Computed values

Within MACE-MPA-0 (machine-learned potential), zirconium orthosilicate in F-43m, cubic is found to have a unit-cell volume (24 atoms) of 579.1 Å³. Within SevenNet-0 (machine-learned potential), AgMo7 in Im-3m, cubic is found to have a volume of the conventional unit cell of 256.0 Å³ and a number of atoms in the cell of 16. Within HISS, CN2SiTi4 in Pmm2, orthorhombic is found to have a unit cell volume (Z = 1) of 101.6 Å³. MnMoV4 in P4/mmm, tetragonal was studied in r2SCAN, where its unit-cell volume (Z = 1) equals 80.46 Å³. Sn2MgO3 in Cmm2 was studied in PBE+D3(BJ), where its unit cell volume equals 410.2 Å³, its number of formula units Z equals 4 and its volume per atom equals 17.09 Å³. Within rev-vdW-DF2, half-Heusler ScPdSb in F-43m is found to have a cell volume V of 254.8 Å³ and a number of atoms in the cell of 12. AgMo3O10 in Pnna was studied in r2SCAN+U, where its volume of the conventional unit cell (Z = 4) equals 1138 Å³. I6PtTl2 in P4/mnc, tetragonal was studied in r2SCAN+rVV10, where its volume of the unit cell (Z = 2) equals 646.0 Å³ and its volume per atom equals 35.89 Å³. Cu3Mg2Pd in R-3m, rhombohedral was studied in PET-OMat-S (machine-learned potential), where its cell volume (hexagonal axes) equals 271.3 Å³ and its number of formula units Z equals 3. AgAu in P4/mmm, tetragonal was studied in PET-OMat-S (machine-learned potential), where its unit-cell volume equals 35.60 Å³, its number of formula units Z equals 1 and its volume per atom equals 17.80 Å³. Within optB88-vdW, HfNbSn in Fmm2, orthorhombic is found to have a conventional cell volume (Z = 4) of 250.7 Å³. CuNb3 in Pm-3n, cubic was studied in r2SCAN, where its conventional cell volume (8 atoms) equals 132.9 Å³ and its volume per atom equals 16.61 Å³.